First-principles data

compound & space group & case & theory & result \\
\hline
bixbyite In$_2$O$_3$ & #206 & self-trapped hole (STH) & DFT (r2SCAN) & self-trapping energy 0.34 eV; E$_t$ − E$_v$ 1.11 eV; energy cost of the lattice distortion 0.77 eV; barrier height for site-to-site hopping 0.09 eV \\
DyMoO$_4$Cl & #12 & electron self-trapping & DFT (r2SCAN) & self-trapping energy 0.74 eV; depth of the level below the bottom of the conduction band 1.93 eV; energy cost of the lattice distortion 1.19 eV; barrier height for site-to-site hopping 0.52 eV \\